First-principles data

Within r2SCAN with HSE06 band edges, a calcium vacancy in Ca₂P₂S₆ (P2₁/c) (in the growth that favours it most) (remark: further charges may be stable) is found to have a defect formation enthalpy with the Fermi energy at midgap of -0.13 eV.
An oxygen vacancy in Pb₂NbO₂(SeO₃)₂Cl (P2₁) (site 2a at 0.33 0.51 0.76, in the growth that favours it most) was studied in r2SCAN with HSE06 band edges (remark: further charges may be stable), where its defect formation enthalpy with the Fermi energy at midgap equals 1.30 eV.
A strontium vacancy in SrIn₂Se₄ (Fddd) (site 8b at 0.12 0.12 0.62, in the growth that favours it most) was studied in r2SCAN+rVV10 with HSE06 band edges, where its defect formation enthalpy with the Fermi energy at midgap equals 1.18 eV.
Within r2SCAN+rVV10 with HSE06 band edges, a terbium substitutional on indium in InGaS₃ (Cmc2₁) (in the growth that favours it most) is found to have a defect formation enthalpy with the Fermi energy at midgap of 0.47 eV.
Within r2SCAN with HSE06 band edges, interstitial oxygen in Zn₄O(AsO₄)₂ (P2₁/c) (in the growth that favours it most) is found to have a defect formation enthalpy with the Fermi energy at midgap of 2.83 eV.
Within r2SCAN with HSE06 band edges, a silicon substitutional on germanium in Ca₃Ge₄ (P6₃/m) (site 2d at 2/3 1/3 0.25, in the growth that favours it most) is found to have a defect formation enthalpy with the Fermi energy at midgap of -0.07 eV.
A silicon vacancy in stillwellite-type LaSiBO₅ (P3₁) (in the growth that favours it most) was studied in r2SCAN with HSE06 band edges, where its defect formation enthalpy with the Fermi energy at midgap equals 1.64 eV.
Ce on Sr's site in tetragonal SrTiO3 (I4/mcm) (in the growth that favours it most) was studied in r2SCAN with HSE06 band edges (remark: further charges may be stable; By its imaginary polar vibration the perfect crystal would distort at 0 K, and these numbers are for the undistorted form), where its defect formation enthalpy with the Fermi energy at midgap equals -2.04 eV.
Within r2SCAN with HSE06 band edges, a sulfur vacancy in Cu₂MgSiS₄ (I4̄2m) (in the growth that favours it most) is found to have a defect formation enthalpy with the Fermi energy at midgap of 2.48 eV.
A thulium substitutional on scandium in ScAl₇N₈ (Cm) (in the growth that favours it most) was studied in r2SCAN with HSE06 band edges, where its defect formation enthalpy with the Fermi energy at midgap equals 0.69 eV.
Cu vacancy in Cu2HgO4 (I41/a) (in equilibrium with the phases into which the crystal would decompose) was studied in r2SCAN with HSE06 band edges (remark: further charges may be stable), where its defect formation enthalpy with the Fermi energy at midgap equals 1.83 eV.
Interstitial yttrium in Y₂(CN₂)₃ (C2/m) (in equilibrium with the phases into which the crystal would decompose) was studied in r2SCAN with HSE06 band edges, where its defect formation enthalpy with the Fermi energy at midgap equals 3.63 eV.
A strontium vacancy in SrSeO₃ (P2₁/c) (in the growth that favours it most) was studied in r2SCAN+rVV10 with HSE06 band edges, where its defect formation enthalpy with the Fermi energy at midgap equals 0.12 eV.
A cadmium vacancy in Cd₄ZnTe₅ (R3m) (site 3a at 0 0 0.4, in the growth that favours it most) was studied in r2SCAN+rVV10 with HSE06 band edges (remark: further charges may be stable), where its defect formation enthalpy with the Fermi energy at midgap equals 0.91 eV.
Within r2SCAN with HSE06 band edges, Fe on In's site in bixbyite In2O3 (Ia-3) (site 8a at 0 0 0, in the growth that favours it most) is found to have a defect formation enthalpy with the Fermi energy at midgap of 0.61 eV.
A carbon substitutional on arsenic in Ga₅As₃S₃ (Pmm2) (site 1c at 0.5 0 0.26, in the growth that favours it most) was studied in r2SCAN with HSE06 band edges, where its defect formation enthalpy with the Fermi energy at midgap equals 1.60 eV.
Within r2SCAN+rVV10 with HSE06 band edges, an oxygen substitutional on tellurium in alpha-GaGeTe (in the growth that favours it most) is found to have a defect formation enthalpy with the Fermi energy at midgap of 1.27 eV.
Within r2SCAN+rVV10 with HSE06 band edges, a fluorine substitutional on sulfur in 3R-MoSeS (in the growth that favours it most) is found to have a defect formation enthalpy with the Fermi energy at midgap of 1.42 eV.
A lanthanum substitutional on mercury in HgCdTeSe (R3m) (in the growth that favours it most) was studied in r2SCAN+rVV10 with HSE06 band edges, where its defect formation enthalpy with the Fermi energy at midgap equals 1.31 eV.
Mg on Cu's site in Cu3AsS4 (I-42m) (site 2a at 0 0 0, in the growth that favours it most) was studied in r2SCAN with HSE06 band edges (remark: further charges may be stable), where its defect formation enthalpy with the Fermi energy at midgap equals 0.75 eV.
A fluorine substitutional on oxygen in LiCl·H₂O (Cmcm) (in the growth that favours it most) was studied in r2SCAN with HSE06 band edges, where its defect formation enthalpy with the Fermi energy at midgap equals 2.43 eV.
A fluorine vacancy in BaSiF₆ (R3̄m) (in the growth that favours it most) was studied in r2SCAN with HSE06 band edges, where its defect formation enthalpy with the Fermi energy at midgap equals 0.46 eV.
Within r2SCAN+rVV10 with HSE06 band edges, a silicon substitutional on boron in BiSnBS₄ (P2₁) (in the growth that favours it most) is found to have a defect formation enthalpy with the Fermi energy at midgap of 0.84 eV.
A lithium substitutional on calcium in CaMg₃SiN₄ (I4₁/a) (in the growth that favours it most) was studied in r2SCAN with HSE06 band edges (remark: further charges may be stable), where its defect formation enthalpy with the Fermi energy at midgap equals 0.83 eV.
Within r2SCAN+rVV10 with HSE06 band edges, Al on Sb's site in rhombohedral Sb2Te3 (R-3m) (in the growth that favours it most) (remark: further charges may be stable) is found to have a defect formation enthalpy with the Fermi energy at midgap of 0.25 eV.
Within r2SCAN with HSE06 band edges, hydrogen in an interstitial position in chalcopyrite InGaP₂ (in the growth that favours it most) is found to have a defect formation enthalpy with the Fermi energy at midgap of 1.91 eV.
Within r2SCAN with HSE06 band edges, a bismuth vacancy in CaBi₂O₄ (C2/m) (in the growth that favours it most) is found to have a defect formation enthalpy with the Fermi energy at midgap of 2.81 eV.
Within r2SCAN with HSE06 band edges, a tin substitutional on indium in layered perovskite BaLa₂In₂O₇ (in the growth that favours it most) (remark: further charges may be stable) is found to have a defect formation enthalpy with the Fermi energy at midgap of -0.29 eV.
An yttrium antisite on the scandium site in YScO₃ (Ibca) (site 8c at 0.46 0 0.25, in the growth that favours it most) was studied in r2SCAN with HSE06 band edges (remark: further charges may be stable), where its defect formation enthalpy with the Fermi energy at midgap equals -0.07 eV.
Within r2SCAN with HSE06 band edges, a silicon substitutional on aluminum in La₃MgAlS₇ (P6₃) (in the growth that favours it most) is found to have a defect formation enthalpy with the Fermi energy at midgap of -0.12 eV.
A barium substitutional on cesium in CsSbF₆ (R3̄) (in the growth that favours it most) was studied in r2SCAN with HSE06 band edges, where its defect formation enthalpy with the Fermi energy at midgap equals -1.03 eV.
Within r2SCAN with HSE06 band edges, Zr vacancy in CuInZrSe3 (Cmcm) (in the growth that favours it most) is found to have a defect formation enthalpy with the Fermi energy at midgap of 1.08 eV.